Computed values

B2 MgAg in #221 by PET-OMAD-S (machine-learned potential) → isotropically averaged linear thermal expansion coefficient (TEC) at 300 K 23.11 ppm/K, average Grüneisen parameter at 300 K 2.090, molar heat capacity at constant pressure and 300 K 49.32 J/(mol K), entropy at 298.15 K 74.62 J/(mol K) [experiment: linear thermal expansion coefficient 21 10⁻⁶/K (293 K), heat capacity 48.8 J/(mol K) (290 to 373 K)]